1. AlV3 (space group No. 225), double counting: following, kelvin: 600: PBEsol+DMFT at 600 K smaller of the magnetic-ion shares of the valence and conduction band edge states in DMFT, taken as 0 when no gap exists or a wide band sets it 0.0 %
2. CaNi2C (space group P6422), double counting: fixed, kelvin: 600: PBEsol+DMFT at 600 K with a fixed double counting smaller of the magnetic-ion shares of the valence and conduction band edge states in DMFT, taken as 0 when no gap exists or a wide band sets it 0.0 %
3. Cu3Ir4O12 (space group No. 204), double counting: fixed, kelvin: 600: PBEsol+DMFT at 600 K with a fixed double counting smaller of the magnetic-ion shares of the valence and conduction band edge states in DMFT, taken as 0 when no gap exists or a wide band sets it 0.0 %
4. BCoMn (space group No. 189), double counting: fixed, kelvin: 600: PBEsol+DMFT at 600 K with a fixed double counting smaller of the magnetic-ion shares of the valence and conduction band edge states in DMFT, taken as 0 when no gap exists or a wide band sets it 0.0 %
5. TiFePt2 (space group P4/mmm), kelvin: 600: PBEsol+DMFT at 600 K smaller of the magnetic-ion shares of the valence and conduction band edge states in DMFT, taken as 0 when no gap exists or a wide band sets it 0.0 %
6. SrMn2O4 (space group C2221), double counting: following, kelvin: 600: PBEsol+DMFT at 600 K smaller of the magnetic-ion shares of the valence and conduction band edge states in DMFT, taken as 0 when no gap exists or a wide band sets it 62 %
7. LaCoSb2 (space group P4/nmm), double counting: fixed, kelvin: 600: PBEsol+DMFT at 600 K with a fixed double counting smaller of the magnetic-ion shares of the valence and conduction band edge states in DMFT, taken as 0 when no gap exists or a wide band sets it 0.0 %
8. CoPt2S4 (space group No. 227), double counting: fixed, kelvin: 600: PBEsol+DMFT at 600 K with a fixed double counting smaller of the magnetic-ion shares of the valence and conduction band edge states in DMFT, taken as 0 when no gap exists or a wide band sets it 0.0 %
9. H3Mn5Si5Zr5 (space group No. 59), u: 5.4, double counting: fixed, kelvin: 600: PBEsol+DMFT at 600 K with U = 5.4 eV and a fixed double counting smaller of the magnetic-ion shares of the valence and conduction band edge states in DMFT, taken as 0 when no gap exists or a wide band sets it 0.0 %
10. Fe2O5Sr2 (space group No. 15), double counting: following, kelvin: 600: PBEsol+DMFT at 600 K smaller of the magnetic-ion shares of the valence and conduction band edge states in DMFT, taken as 0 when no gap exists or a wide band sets it 42 %
11. BaCrO3 (space group No. 194), double counting: following, kelvin: 600: PBEsol+DMFT at 600 K smaller of the magnetic-ion shares of the valence and conduction band edge states in DMFT, taken as 0 when no gap exists or a wide band sets it 0.0 %
12. Fe2OCl4·4H2O (space group No. 111), double counting: following, kelvin: 600: PBEsol+DMFT at 600 K smaller of the magnetic-ion shares of the valence and conduction band edge states in DMFT, taken as 0 when no gap exists or a wide band sets it 47 %
13. iron mononitride (FeN) (space group No. 216), double counting: following, kelvin: 600: PBEsol+DMFT at 600 K smaller of the magnetic-ion shares of the valence and conduction band edge states in DMFT, taken as 0 when no gap exists or a wide band sets it 58 %
14. ClCo2ISe2 (space group No. 25): PBEsol+DMFT at 600 K smaller of the magnetic-ion shares of the valence and conduction band edge states in DMFT, taken as 0 when no gap exists or a wide band sets it 0.0 %
15. LuCo5Pt4 (space group I4/mmm), double counting: fixed, kelvin: 600: PBEsol+DMFT at 600 K with a fixed double counting smaller of the magnetic-ion shares of the valence and conduction band edge states in DMFT, taken as 0 when no gap exists or a wide band sets it 0.0 %, site-averaged persistent magnetic moment μ_Co in DMFT 1.3 μB
16. CrNi (space group P4/mmm), double counting: fixed, kelvin: 600: PBEsol+DMFT at 600 K with a fixed double counting smaller of the magnetic-ion shares of the valence and conduction band edge states in DMFT, taken as 0 when no gap exists or a wide band sets it 0.0 %